Calculated properties

[r2SCAN+rVV10] InAsSe (Pnma): ρ = 5.61 g/cm^3, decomposition energy (negative if stable) = 17 meV/atom, crystal binding energy relative to isolated atoms = 3.24 eV per atom
[DFT (PBEsol)] MgGa2SnO6 (#146): theoretical min. direct gap = 2.664 eV
[DFT (r2SCAN)] IrPdGa2 (#123): Ir 5d partial density of states at the Fermi level per eV per Ir atom = 0.22, Pd 4d partial density of states at the Fermi level per eV per Pd atom = 0.19, Ga 4s partial density of states at the Fermi level per eV per Ga atom = 0.12, Ga 4p partial density of states at the Fermi level per eV per Ga atom = 0.15
[DFT (r2SCAN)] Se-doped TiSi(111)/Si(001) interface (Se on Si site), areal density 1.12 × 10¹⁴ cm⁻² (remark: an idealized interface; this method failed its lab check): energy of segregation from the silicon interior to the interface = -2.56 eV, ΔE_seg (TiSi bulk → interface) = -1.97 eV, energy to move the dopant from the silicon interior to the TiSi interior = -0.59 eV, ΔSBH for electrons (doped − undoped) = 0.12 eV
[r2SCAN+rVV10] Cs3CeEr2S6 (#12): density-of-states mass of conduction electrons = 1.2 m₀, N_c at 300 K = 3.3e+19 cm⁻³, gap to the next-higher conduction band in the same spin channel = 0.25 eV, hole density-of-states effective mass = 22 m₀, N_v at 300 K = 2.5e+21 cm⁻³, splitting between the top valence band and the next same-spin band = 1.95 eV
[r2SCAN+rVV10] CaLa4S5 (#87): 5d orbital population per La atom (occupied states) = 2.1, 4f orbital population per La atom (occupied states) = 0.2, normalized first moment of the occupied La 4f projected density of states about E_F = -2.72 eV, 3p orbital population per S atom (occupied states) = 4.6, normalized first moment of the occupied S 3p projected density of states about E_F = -4.61 eV
[DFT (PBEsol)] Bi3(TeO6)(BO3) (#173): E_f = -1.51 eV per atom
[DFT (r2SCAN)] Cs3Sr2F7 (#139): average Bader charge of Cs = 0.91 e, average Bader charge of Sr = 1.69 e, average Bader charge of F = -0.87 e